Simulation summary

Compound & Space group & Theory & Unit cell volume [Å³] & Number of atoms in the cell & Volume per atom [Å³] \\
\hline
VPb$_2$F$_6$ & Fm$\bar{3}$m & r2SCAN meta-GGA & 502.9 & 36 & 13.97 \\